DFT results

Within r²SCAN, CaAu10In (Pmmm) is found to have a volume of 20.6 Å³ per atom. CuLi5O11P3 (P-1) was studied in r2SCAN+U, where its volume equals 11.0 Å³ per atom. Cd2Sn2SSe2Te (Pmm2) was studied in HSE, where its volume equals 25.7 Å³ per atom. AuBa4RhZn2 (P-6m2) was studied in r2SCAN+rVV10, where its volume equals 37.5 Å³ per atom.